Computed values

crystal & space group & functional & result \\
\hline
orthorhombic SrCaMgSbAs & Cmc2$_{1}$, no. 36 & r2SCAN+rVV10 & one-dimensional rms displacement of Sr atoms at 298 K 0.110 Å; one-dimensional rms displacement of Ca atoms at 298 K 0.102 Å; one-dimensional rms displacement of Mg atoms at 298 K 0.106 Å; one-dimensional rms displacement of Sb atoms at 298 K 0.098 Å; one-dimensional rms displacement of As atoms at 298 K 0.091 Å \\
cubic Ni$_{3}$Ga$_{7}$ & Im$\bar{3}$m, no. 229 & r2SCAN meta-GGA & one-dimensional rms displacement of Ni atoms at 298 K 0.075 Å; one-dimensional rms displacement of Ga atoms at 298 K 0.101 Å \\
Ba4Co6F19 & C2 & r2SCAN+U & one-dimensional rms displacement of Ba atoms at 298 K 0.092 Å; one-dimensional rms displacement of Co atoms at 298 K 0.091 Å; one-dimensional rms displacement of F atoms at 298 K 0.111 Å \\